Calculated properties

At the r²SCAN+rVV10 level, amorphous hafnium scandium oxynitride (Sc/(Hf+Sc) = 0.31, N/(N+O) = 0.23) (remark: a learned potential made the glass; this method failed its lab check; its conductivities tend to be low) shows a thermal conductivity at 300 K from Allen-Feldman theory of 0.836 W m-1 K-1 and a thermal diffusivity coefficient at 300 K of 0.333 mm²/s.
According to r²SCAN+rVV10, amorphous carbon-hydrogen (51 at.% C and 49 at.% H, ρ = 2.168 g/cm³) (remark: a learned potential made the glass; the glass is under strong stress; this method failed its lab check; its conductivities tend to be low) has a thermal conductivity at 300 K from Allen-Feldman theory of 1.26 W m-1 K-1 and a thermal diffusivity coefficient at 300 K of 0.628 mm²/s.
According to r²SCAN+rVV10, amorphous N-Si (46 at.% Si, balance N, ρ = 2.994 g/cm³) (remark: a learned potential made the glass; this method failed its lab check; its conductivities tend to be low) has a thermal conductivity at 300 K from Allen-Feldman theory of 1.44 W m-1 K-1 and a thermal diffusivity coefficient at 300 K of 0.697 mm²/s.
At the r²SCAN+rVV10 level, amorphous Ge12Sb11Te72Se5 (remark: a learned potential made the glass; this method failed its lab check; its conductivities tend to be low) shows a thermal conductivity at 300 K from Allen-Feldman theory of 0.139 W m-1 K-1 and a thermal diffusivity coefficient at 300 K of 0.120 mm²/s.